With r2SCAN, we obtain for NaScCuAgCl6 (R3) a unit cell volume (hexagonal axes, Z = 3) of 695.1 Å³.
With r2SCAN+rVV10, we obtain for cubic mercury cadmium telluride Hg$_{3}$CdTe$_{4}$ (P$\bar{4}$3m, cubic) a unit cell volume of 277.8 Å³ and a number of formula units Z of 1.
With r2SCAN+rVV10, we obtain for GaAlCl4 (Pnna) a unit-cell volume (24 atoms) of 627.8 Å³.
Calculations on Hf2ZrSe6 (C2/m) with PBE+D3(BJ) yield a conventional cell volume of 436.8 Å³, a number of formula units Z of 2 and a volume per atom of 24.26 Å³.
With r2SCAN+SOC, we obtain for LaIn2BiTeS3 (Pm) a cell volume (8 atoms) of 241.3 Å³.
With LDA, we obtain for monoclinic InGa$_{2}$Al$_{2}$P$_{3}$Sb$_{2}$ (Cm, monoclinic) a conventional cell volume of 473.7 Å³, a number of formula units Z of 2 and a volume per atom of 23.68 Å³.
With r2SCAN+rVV10, we obtain for orthorhombic gallium telluride Ga$_{2}$Te$_{3}$ (Imm2, orthorhombic) a unit cell volume (Z = 2) of 313.1 Å³.
Calculations on tetragonal Ni-Co-Al compound NiCo$_{3}$Al$_{4}$ (P4/mmm, tetragonal) with r2SCAN yield a volume of the unit cell of 90.89 Å³ and a number of atoms in the cell of 8.
Calculations on tetragonal scandium cobalt silicide ScCo$_{2}$Si$_{2}$ (P4/nmm, tetragonal) with r2SCAN yield a unit cell volume (10 atoms) of 133.6 Å³.
With PBEsol, we obtain for orthorhombic chromium tantalum sulfide CrTaS$_{4}$ (Cmmm, orthorhombic) a conventional cell volume (Z = 2) of 221.0 Å³.
With HSE06, we obtain for tetragonal zirconium platinum arsenide Zr$_{3}$Pt$_{4}$As$_{4}$ (I$\bar{4}$2m, tetragonal) a unit cell volume of 452.5 Å³ and a number of atoms in the cell of 22.
Calculations on tetragonal zirconium oxide Zr$_{2}$O (P4$_{2}$/mnm, tetragonal) with PBEsol yield a conventional cell volume (Z = 2) of 93.56 Å³.
With PBEsol, we obtain for Li4BrCl3 (Amm2) a conventional cell volume of 353.1 Å³ and a number of formula units Z of 2.
With r2SCAN+rVV10, we obtain for ZnAl4TcSe8 (P-4, #81) a volume of the conventional unit cell (14 atoms) of 342.7 Å³.
Calculations on tetragonal potassium sodium lithium sulfide KNaLi$_{2}$S$_{2}$ (P4mm, tetragonal) with PET-MAD-S 1.6 (machine-learned potential) yield a cell volume of 119.7 Å³ and a number of atoms in the cell of 6.
With PBEsol, we obtain for zincblende GaN (F$\bar{4}$3m, cubic) a volume of the unit cell of 91.08 Å³ and a number of formula units Z of 4.
Calculations on monoclinic strontium titanium oxide SrTi$_{3}$O$_{4}$ (C2/m, monoclinic) with r2SCAN+U yield a cell volume of 853.1 Å³ and a number of formula units Z of 8.
With PBEsol, we obtain for tetragonal Cs$_{2}$MnHF$_{5}$ (I4mm, tetragonal) a volume of the conventional unit cell (Z = 2) of 344.5 Å³.
With r2SCAN+D4, we obtain for rhombohedral Bi$_{2}$TeS$_{2}$ (R3m, rhombohedral) a unit cell volume (hexagonal axes) of 435.8 Å³, a number of atoms in the cell of 15 and a volume per atom of 29.05 Å³.
With PBE+D3, we obtain for NaGe3P3 (Pmc21) a unit-cell volume (Z = 2) of 305.2 Å³ and a volume per atom of 21.80 Å³.
With PBEsol, we obtain for rhombohedral Ca$_{4}$As$_{2}$HI (R$\bar{3}$m, rhombohedral) a volume of the conventional unit cell (hexagonal axes) of 612.3 Å³, a number of formula units Z of 3 and a volume per atom of 25.51 Å³.
Calculations on monoclinic La$_{6}$As$_{3}$PSe$_{2}$ (C2, monoclinic) with PBEsol yield a volume of the unit cell of 667.2 Å³ and a number of atoms in the cell of 24.
With r2SCAN, we obtain for orthorhombic potassium sodium copper sulfide KNaCu$_{2}$S$_{2}$ (Pnnm, orthorhombic) a cell volume V of 237.4 Å³ and a number of formula units Z of 2.
With r2SCAN+rVV10, we obtain for BaSr2O3 (P-3m1) a unit cell volume (6 atoms) of 109.5 Å³.